compound  symmetry  functional  result
cubic AgSnSb  F$\bar{4}$3m, #216  OFR2  cell volume V 306.9 Å³; number of atoms in the cell 12
tetragonal YBe$_2$B$_2$C  I4/mmm, #139  PBEsol  volume of the unit cell 122.3 Å³; number of atoms in the cell 12; volume per atom 10.19 Å³